Calculations on Al5Sc16N12 in Pmma with DFT (r2SCAN) yield a unit cell volume of 891.7 Å³, a number of formula units Z of 2 and a volume per atom of 13.51 Å³.